Computed values

[r2SCAN] La5Ag4In (P4/mmm): electron occupation of the 5s subshell per indium atom = 1.2, occupied In 5s band centre relative to EF = -5.33 eV, electron occupation of the 5p subshell per indium atom = 2.0, occupied In 5p band centre relative to EF = -1.43 eV
[HSE06] TaKS5 (P21/c): calculated band gap Eg = 2.43 eV
[r2SCAN with HSE06 band edges] zircon-type LuVO4 (I41/amd), interstitial Lu (remark: further charges may be stable): ZPL energy for hole capture by the +2 charge state = 2.66 eV, reorganisation energy λ for hole capture by a centre of charge +2 = 1.07 eV, average vibrational quantum for hole capture by a center of charge +2 = 72 meV, lower-bound estimate of the Huang–Rhys parameter S for hole trapping in charge state +2 = 14.8, classical hole capture barrier (q = +2) = 0.60 eV, emission peak energy for radiative hole capture in charge state +2 = 1.60 eV
[r2SCAN+rVV10] Ca5BaTe6 (C2/m): bulk modulus = 40 GPa
[r2SCAN+rVV10] Fm-3m Ni(111) on P63/mmc Li3As(0001) (remark: this method failed a lab check: work of separation): interface separation energy = 1.25 J m-2
[r2SCAN+U] V2Sr3O6 (P-1): mean Sr on-site force constant = 130 N/m, mean V on-site force constant = 299 N/m, mean O on-site force constant = 155 N/m
[r2SCAN+rVV10] SnBiNa2Cl8 (P2/m): density-of-states mass of conduction electrons = 9.4 m₀, CB effective density of states at 300 K = 7.2e+20 cm⁻³, splitting between the lowest CB and the next like-spin CB = 1.39 eV, mh* = 7.4 m₀, density of states effective mass of holes = 7.9 m₀, VB effective density of states at 300 K = 5.5e+20 cm⁻³
[r2SCAN] PrBO3 (Pnma): bulk modulus = 121 GPa
[r2SCAN+rVV10 shifted to the HSE06 gap] C20H14Br4N6O6 (P-1): refractive index extrapolated to infinite wavelength = 1.84, electronic contribution to the dielectric constant = 3.37, n(589 nm) = 1.89, birefringence Δn at long wavelengths = 0.433, Δn at 589 nm = 0.496, Abbe's number = 19
[r2SCAN+rVV10] film of hexagonal MoTe2(0001) on cubic BP(110): interface separation energy = 0.336 J m-2, minimum interfacial distance = 3.59 Å, interfacial dipole energy = -0.291 eV
[r2SCAN] CdK3F7 (Cm): formation energy = -2.28 eV/atom
[r2SCAN] HfRh2 (Cmmm): nearest-neighbour Hf–Rh distance = 2.67 Å